Computed values

C₁₁H₈Cl₂CuN₂O [P1̄]
functional: r2SCAN+rVV10
site moments (Cu): 0.60 μB

PbCoRuO₆ [P312]
functional: r2SCAN+U
site moments (Co): 0.06 μB
site moments (Ru): 1.46 μB
site moments (O): 0.13 μB

Mn₂O₃F [Cmcm]
functional: r2SCAN+U
site moments (F): 0.06 μB

FeSi₂ [C2/m]
functional: r²SCAN
site moments (Fe): 0.13 μB

ScCrO₄ [Fddd]
functional: r2SCAN+U
site moments (Cr): 0.79 μB

Fr3Mn2Cl8 [C2/m]
functional: r2SCAN+U+rVV10
site moments (Mn): 4.04 μB

Co₂PdP [Cmcm]
functional: r²SCAN
site moments (Co): 1.17 μB
site moments (Pd): 0.05 μB
site moments (P): -0.04 μB

YScSn [I4/mmm]
functional: r²SCAN
site moments (Y): 0.19 μB
site moments (Sc): 0.33 μB
site moments (Sn): -0.05 μB

Na2NpCl5 [Cmcm]
functional: r2SCAN+rVV10
site moments (Np): 3.65 μB

CsRbOsF₆ [P312]
functional: r²SCAN
site moments (Os): 1.03 μB

NbMnSb [F-43m]
functional: r²SCAN
site moments (Nb): -0.84 μB
site moments (Mn): 2.16 μB

Na₄EuSi₂Se₆ [C2]
functional: r2SCAN+rVV10
site moments (Eu): 6.87 μB

Ca₂Pt₂O₇ [Fd3̄m]
functional: r²SCAN
site moments (Pt): 0.30 μB

Eu₂(SO₄)₃ [R3̄c]
functional: r²SCAN
site moments (Eu): 5.94 μB

MoP2O7 [Pa-3]
functional: r2SCAN+U
site moments (Mo): 1.14 μB

Mn2NiIn [F-43m]
functional: r²SCAN
site moments (Ni): 0.08 μB